DFT results

Ba<sub>2</sub>Pt<sub>3</sub>Ag<sub>6</sub>Cd<sub>8</sub> (space group R-3m), (0001) slab by r²SCAN → surface energy per unit area 0.8 J m-2
Co substituting for Ni at the NiSi<sub>2</sub>(001)/Si(001) interface, 1.69×10¹⁴ atoms/cm² by r²SCAN (remark: an idealized interface; this method failed its lab check) → n-type Schottky barrier height 0.24 eV, Schottky barrier height to p-type material, φ<sub>Bp</sub> 0.54 eV
Y<sub>8</sub>Si<sub>3</sub>Te<sub>3</sub>Se (space group R-3m) by r2SCAN+rVV10 → bare Drude plasma energy 2.35 eV, smallest eigenvalue of the unscreened plasma frequency tensor 2.01 eV, lowest plasmon energy 15.14 eV, solar absorptance α<sub>s</sub> (opaque) 60 %, visible light transmission (VLT) through a 10 nm film 41 %, hyperbolic bandwidth 0.00 eV
Sr<sub>2</sub>Ca<sub>2</sub>Pt<sub>3</sub> (space group R-3m) by r²SCAN (remark: metallic, and in good metals electrons carry most of the heat) → B/G ratio 2.09, longitudinal sound velocity 3.23 km s⁻¹, transverse elastic wave velocity v<sub>t</sub> 1.74 km s⁻¹, average speed of sound 1.95 km s⁻¹, characteristic Debye temperature Θ 196 K, theoretical minimum κ<sub>L</sub> 0.43 W/(m·K)